Calculated properties

Pd2Ni (P-3m1) by r2SCAN meta-GGA (remark: other calculations of this phase find no net moment) => net magnetic moment 1.66 μB/formula unit
CuBe2AlS4 (Pc) by GGA-PBE => total spin moment 0.00 μB/formula unit
Y4Pt7Ga6 (Im-3m) by r2SCAN meta-GGA => net moment per formula unit 0.00 μB
CaLaNb2O3N3 (Pmc21) by HSE06 hybrid DFT => total magnetic moment 0.00 μB/formula unit